DFT results

CdInAlSe4 (I-4)
functional: r2SCAN meta-GGA
cell volume: 392.3 Å³
number of formula units Z: 2